Simulation summary

Task: estimate the GGA-PBEsol result for titanium hydride (Ti2H3) (space group P-4m2).
Answer: conventional cell volume 40.60 Å³, number of atoms in the cell 5 and volume per atom 8.120 Å³

Task: estimate the r2SCAN meta-GGA result for B16Nb15Si (space group Cmm2).
Answer: cell volume V (Z = 2) 721.9 Å³